DFT results

- Sc4MgC2Te (P-6m2): r2SCAN unscreened plasma energy of free electrons 2.58 eV, least unscreened plasma energy over polarisations 0.41 eV, lowest plasmon 13.73 eV, sunlight absorbed by an opaque piece 51 %, daylight through a 10 nm film 38 %, width of hyperbolic range 0.30 eV